A selenium-site vacancy in tetragonal silver indium selenide was studied in r2SCAN+rVV10 with HSE06 band edges, where its (+2/0) charge transition level above the VBM equals 0.17 eV and its (+2/0) charge transition level below the CBM equals 0.76 eV.
tetragonal zirconium nickel phosphide (Zr9Ni2P4) (#127) was studied in DFT-r2SCAN, where its max. phonon frequency equals 351 cm⁻¹, its centroid of the phonon DOS equals 197 cm⁻¹, its Debye temperature θ_D from the average phonon frequency equals 378 K, its maximum phonon gap width Δω_max equals 62 cm⁻¹, its zero-point energy correction equals 36.6 meV/atom and its mass-specific isochoric heat capacity at 298 K equals 0.324 J g⁻¹ K⁻¹.
ZnCu7 (Fm-3m) was studied in MACE-MPA-0 (machine-learned potential), where its average volume per atom equals 12.3 A^3/atom.
Within r2SCAN+rVV10, monoclinic TlSbCl6 (#15) is found to have an average Bader charge of Tl of 0.82 e, an average Bader charge of Sb of 2.35 e and an average Bader charge of Cl of -0.53 e.